crystal; space group; method; remark; result
MgSc₃Zr₂N₆; #12; DFT (r2SCAN); -; bulk modulus 219 GPa
RbAgCeF₆; #149; DFT (r2SCAN); -; "shear modulus 5.3 GPa; Young's modulus 14.5 GPa; Poisson ratio 0.38; density 3.86 g/cm³; hydrostatic bulk modulus 17.7 GPa; universal anisotropy index 3.3"
K₂AcPuO₆; #14; DFT (r2SCAN); -; "electron density of states mass 14 m_e; effective density of conduction states at 300 K 1.4e+21 per cm³; distance to the next conduction band of its spin 0.00 eV; hole mass 1.9 m_e; hole density of states mass 2.6 m_e; effective density of valence states at 300 K 1.1e+20 per cm³"
KHg₂GaSe₄; #82; DFT (r2SCAN); -; formation energy -0.56 eV per atom
La₂CrTaN₅; #4; DFT (r2SCAN); -; "energy above hull 96 meV/atom; cohesive energy 6.13 eV/atom; density 7.79 g/cm³; formation energy with spin-orbit coupling -1.320 eV/atom"
Sc₃Rh₂; #123; DFT (r2SCAN); -; "permittivity at 633 nm (ε1) -3.7; permittivity at 633 nm (ε2) 12"
EuRhSi; P4/nmm; SevenNet-0 (machine-learned potential); without LO-TO splitting; highest zone-center phonon 328 cm⁻¹
VPd₄Pt₄; #139; DFT (r2SCAN); -; "elastic constant (C11) 345 GPa; elastic constant (C12) 147 GPa; elastic constant (C13) 198 GPa; elastic constant (C33) 296 GPa; elastic constant (C44) 99.8 GPa; elastic constant (C66) 45.5 GPa"
NH4AgMoSe4; P1; r2SCAN+rVV10; -; "electron mass (at 5° from [1−10]) 1.8 m_e; electron mass (at 6° from the normal to the ab plane) 2.3 m_e; electron mass (at 6° from [110]) 2.7 m_e"
ML WS₂ in contact with NbS₂; -; r2SCAN+rVV10; -; "unrelaxed work of separation 0.310 J/m²; spacing 3.28 Å; work function of the contact 6.29 eV; change of vacuum level on adding the sheet -0.493 eV"
K2NaScBi2; Ibam; r2SCAN+rVV10; -; "electrons per atom (filled shells, Bi 6p) 4.4; band centre from the valence band top (filled shells, Bi 6p) -1.22 eV"
MnIn₇Ga₂₄N₃₂(111) surface; #215; DFT (r2SCAN); may be polar; surface energy 2.16 J/m²
Pt(001) coating on SnO2-terminated BaSnO₃(001); -; r2SCAN+rVV10; this method failed a lab check: a work of adhesion's change between two substrates; "work of separation 1.97 J/m²; work of adhesion (at most twice the metal's surface energy) 1.97 J/m²; contact angle 102 degrees"
BaAg₂SiSe₂S₂; #5; r2SCAN+rVV10; -; "gap slope with pressure -28.2 meV/GPa; calculated gap slope with log volume 1.21 eV; calculated least direct gap slope with log volume 1.39 eV; hydrostatic bulk modulus 42.8 GPa"
Zr₂Mn₃Si₄; #14; DFT (r2SCAN); -; volume 14.8 Å³ per atom
Tl₂SeCl₂F₄; #139; hybrid DFT (HSE06); -; calculated band gap 3.53 eV